Computed values

With WC, we obtain for Mg3Zn2O5 in R-3m a volume of 9.6 Å3/atom.
Calculations on Al1 Co6 Mn5 in Cmmm with SevenNet-l3i5 (machine-learned potential) yield a volume of 11.7 Å3/atom.